HfHTeCl (R3m)
functional: r2SCAN+rVV10
formation energy relative to the convex hull: 0.0 meV atom⁻¹
cohesive energy of the solid: 4.42 eV/atom
crystal density: 7.23 g/cm3
formation energy with SOC: -1.204 eV/atom

C10H7N3 (P-1)
functional: r2SCAN+rVV10
formation energy relative to the convex hull: 245 meV atom⁻¹
cohesive energy of the solid: 5.32 eV/atom
crystal density: 1.44 g/cm3

KRe2O4F7 (P2/c, no. 13)
functional: r2SCAN+rVV10
formation energy relative to the convex hull: 0.0 meV atom⁻¹
cohesive energy of the solid: 4.83 eV/atom
crystal density: 5.27 g/cm3
formation energy with SOC: -2.350 eV/atom

NaTl3Nb4O9(PO4)2 (Ama2, no. 40)
functional: r²SCAN
formation energy relative to the convex hull: 0.0 meV atom⁻¹
cohesive energy of the solid: 5.75 eV/atom
crystal density: 5.71 g/cm3
formation energy with SOC: -2.470 eV/atom

Li2TlI2Br (P-4m2, no. 115)
functional: r2SCAN+rVV10
formation energy relative to the convex hull: 24 meV atom⁻¹
cohesive energy of the solid: 2.91 eV/atom
crystal density: 4.93 g/cm3
formation energy with SOC: -1.214 eV/atom

K3FeO4 (Pnma)
functional: r2SCAN+U
formation energy relative to the convex hull: 3 meV atom⁻¹
crystal density: 2.93 g/cm3

Li4Mn3SnO8 (C2/m, no. 12)
functional: r2SCAN+U
formation energy relative to the convex hull: 48 meV atom⁻¹
crystal density: 4.66 g/cm3
formation energy with SOC: -2.086 eV/atom

Rb3NaU3S8 (R-3m)
functional: r2SCAN+rVV10
formation energy relative to the convex hull: 27 meV atom⁻¹
cohesive energy of the solid: 4.79 eV/atom
crystal density: 4.78 g/cm3
formation energy with SOC: -1.713 eV/atom

Pb4Sn3WO13 (R3m, no. 160)
functional: r²SCAN
formation energy relative to the convex hull: 0.0 meV atom⁻¹
cohesive energy of the solid: 4.91 eV/atom
crystal density: 8.74 g/cm3
formation energy with SOC: -1.706 eV/atom

HoMnO3 (holmium manganite) (Pnma, no. 62)
functional: r2SCAN+U
remark: 4f levels left out
formation energy relative to the convex hull: 13 meV atom⁻¹
crystal density: 7.93 g/cm3
net non-4f magnetic moment: 4 μB per formula unit

BiFe(AsO4)2 (I-4m2)
functional: r2SCAN+U
formation energy relative to the convex hull: 133 meV atom⁻¹
crystal density: 5.93 g/cm3
formation energy with SOC: -1.353 eV/atom

Cs3SmHo2S6 (C2/m, no. 12)
functional: r2SCAN+rVV10
remark: 4f levels left out
formation energy relative to the convex hull: 4 meV atom⁻¹
crystal density: 5.15 g/cm3